DFT results

PdNi2 in C2/c, #15 by PBEsol → conventional cell volume (12 atoms) 143.1 Å³
delta-Pd2Al3 in P-3m1, #164 by PET-OMat-S (machine-learned potential) → cell volume 81.33 Å³, number of atoms in the cell 5
Hf2ZnAl in Amm2, #38 by LDA → unit-cell volume (8 atoms) 141.6 Å³
Tb5Ni2In in Cmmm, #65 by r2SCAN → unit-cell volume 406.1 Å³, number of atoms in the cell 16, volume per atom 25.38 Å³